tetragonal HfZrCo₂Pd₂Zn₂ in P-4m2 was studied in PBEsol+DMFT, where its γ equals 14.896 mJ/(mol K²).

Within PET-MAD, harmonic, at constant volume, on a structure that the potential relaxed and DFT didn't, monoclinic rhodium titanium sulfide RhTiS₃ in P2₁/m is found to have a harmonic vibrational heat capacity at T = 298 K using a machine-learning force field (MLFF) of 111.0 J/(mol K).

Sc4Pd3Zn2 in C2/m was studied in DFT-r2SCAN, where its energy above the hull (EAH) equals 93 meV/atom, its cohesive energy equals 4.14 eV per atom, its DOS(E_F) equals 0.56 per eV per atom, its Sommerfeld parameter γ from the bare DOS at E_F equals 11.97 mJ/(mol K²) and its mass density equals 6.51 g/cm3.

cubic TiNiCuZn intermetallic in F-43m was studied in DFT-r2SCAN, where its energy above the hull (EAH) equals 19 meV/atom, its cohesive energy equals 3.96 eV per atom, its DOS(E_F) equals 0.78 per eV per atom, its Sommerfeld parameter γ from the bare DOS at E_F equals 7.36 mJ/(mol K²) and its mass density equals 7.71 g/cm3.